DFT results

Ir3Ca on amorphous HfO2 by r2SCAN with HSE06 band edges (remark: a learned potential made the glass; doubtful) => hole barrier 4.37 eV
crystalline NbScC2 on amorphous Al2O3 with 4.5 O/nm² between them by r2SCAN with HSE06 band edges (remark: a learned potential made the glass; doubtful) => hole barrier 4.60 eV
tetragonal BaNb4O6(100)/orthorhombic BiInO3(110) interface by r2SCAN+rVV10 with HSE06 band edges (remark: this method failed a lab check: a barrier's change between two metals on one substrate) => hole barrier 2.37 eV
crystalline AlTc deposited on amorphous HfO2 by r2SCAN with HSE06 band edges (remark: a learned potential made the glass; doubtful) => hole barrier 3.876 eV
crystalline V3Pb deposited on amorphous Al2O3, with 2 interfacial O atoms per nm² by r2SCAN with HSE06 band edges (remark: a learned potential made the glass; doubtful) => hole barrier 4.332 eV
amorphous AlPO4/GaN gate stack by r2SCAN with hybrid band edges (remark: a learned potential made the glass) => hole barrier 1.833 eV
crystalline NbYC2 on amorphous HfSiO4 by r2SCAN with HSE06 band edges (remark: a learned potential made the glass; doubtful) => hole barrier 4.784 eV
amorphous Ta0.6La0.4O2.1 on GaN by r2SCAN with hybrid band edges (remark: a learned potential made the glass) => hole barrier 1.013 eV
crystalline PdRu on amorphous HfO2 by r2SCAN with HSE06 band edges (remark: a learned potential made the glass; doubtful) => hole barrier 3.095 eV
amorphous La0.7Sc0.3O1.5/4H-SiC gate stack by r2SCAN with hybrid band edges (remark: a learned potential made the glass) => hole barrier 1.825 eV
Zn3W on amorphous Al2O3 by r2SCAN with HSE06 band edges (remark: a learned potential made the glass; doubtful) => hole barrier 4.457 eV
P63/mmc Hf(0001) on P4/nmm PbClF(001) by r2SCAN+rVV10 with HSE06 band edges (remark: this method failed a lab check: a barrier's change between two metals on one substrate) => hole barrier 3.20 eV